DFT results

[r2SCAN + SOC] Au2BaP4 (space group Fddd, no. 70), holes in the valence band (remark: The undoped crystal's own electrons and holes change the coefficient by 10 μV/K or more up to 10¹⁸ per cm³ at 600 K and up to 10¹⁹ at 900 K, and the second set's often at heavier doping and lower temperature too. Those values hang on the gap, and on giving electrons and holes the same relaxation time. r2SCAN usually makes a gap too narrow. HSE06 gives these bands a gap of 0.74 eV): absolute Seebeck coefficient S(T = 600 K) at doping level N = 1e+18 cm⁻³ = 360 μV K⁻¹, absolute Seebeck coefficient S(T = 600 K) at doping level N = 1e+19 cm⁻³ = 380 μV K⁻¹, absolute Seebeck coefficient S(T = 600 K) at doping level N = 1e+20 cm⁻³ = 190 μV K⁻¹, absolute Seebeck coefficient S(T = 600 K) at doping level N = 1e+21 cm⁻³ = 42 μV K⁻¹
[HSE06 + SOC] GeN4SiZn2 (space group I-42m, no. 121), conduction electrons: (PF/τ)_max (300 K) = 2.2 ×10¹⁰ W/(m K² s), (PF/τ)_max (600 K) = 6.1 ×10¹⁰ W/(m K² s), (PF/τ)_max (900 K) = 11 ×10¹⁰ W/(m K² s)
[MACE-MPA-0 (machine-learned potential)] Nb3Al2 (space group P4/mbm): lowest ω_opt(Γ) (< 0 if imaginary) = 83.92 1/cm
[r2SCAN+rVV10] Fm-3m Ag(111) on Pmn21 Cu3PSe4(010) (remark: this method failed a lab check: work of separation): work of interfacial separation = 0.932 J m-2
[r2SCAN + SOC] CoMgO6Te (space group P-31c, no. 163): magnetocrystalline anisotropy constant = 0.16 MJ/m³, magnetocrystalline energy = 0.095 meV per magnetic atom
[optB86b-vdW] La2ScSi2 (space group Immm, no. 71): computed band gap = 0.00 eV
[Boltzmann equation in the hybrid HSE06, with O's mass set to 4] tetragonal rutile tin dioxide, temperature: 300, mass of: O, mass: 4.0: proportion of lattice thermal conductivity due to interband phonon tunnelling at 300 K (Boltzmann transport, HSE06, modified mass for one element) = 0.10 %, Γ_4ph/Γ_total of heat-carrying modes (300 K, BTE, HSE06, modified mass for one element) = 2.3 %, MFP above which phonons carry half of the heat at 300 K (HSE06 Boltzmann transport, mass of one element altered) = 124.8 nm, a-axis lattice thermal conductivity at 300 K (BTE, HSE06, atomic mass of one element modified) = 78.36 W/m·K, BTE-calculated LTC along the b axis at 300 K using the HSE06 hybrid functional with one element assigned a different mass = 78.36 W/m·K, HSE06 phonon thermal conductivity in the c direction at 300 K from the Boltzmann transport equation with the mass of one atomic species changed = 111.37 W/m·K
[r2SCAN] Y2RhSi2 (space group P4/mbm): imaginary dielectric function ε2 (interband only) at 3 eV = 12, imaginary dielectric function ε2 (interband only) at 5 eV = 8.8
[PBEsol] AgLa2Ru (space group P2_1/m, no. 11): polycrystalline transverse sound velocity = 1.443 km s⁻¹, Debye temperature derived from elastic moduli = 165.1 K
[r2SCAN+rVV10 with HSE06 band edges] Pnma YAlO3(100) on Fd-3m C(110), fit 2: valence-band edge of the film above that of the substrate = -1.90 eV, conduction-band edge of the film above that of the substrate = 0.149 eV
[r2SCAN+rVV10 with HSE06 band edges] GeNb2Te4 (space group P2_1/c, no. 14), F on the Te site, Wyck. 4e, frac. coords [0.44, 0.24, 0.12]: N_unpaired (q = 0) = 1, N_unpaired (q = -1) = 0.00
[r2SCAN] ScB12 (space group Fm-3m): E_f = -0.23 eV/atom
[r2SCAN+rVV10] C4H5ON2Br (space group P-1, no. 2): electron mass 19° off the a-axis = 2.3 m₀, electron effective mass along a direction 10° from [001] = 7.1 m₀, conduction-band effective mass 5° off the ac-plane normal = 25 m₀
[LAK] Ba2BO3Br (space group P321): computed band gap = 2.86 eV
[PBEsol] As3GeZr2 (space group P-4m2, no. 115): bulk modulus B0 = 120 GPa
[r2SCAN+rVV10] C14H14ClNO5 (space group P2_1, no. 4): convex hull distance ΔE_hull = 318 meV per atom, crystal binding energy relative to isolated atoms = 4.86 eV/atom, crystallographic density Dx = 1.55 g/cm³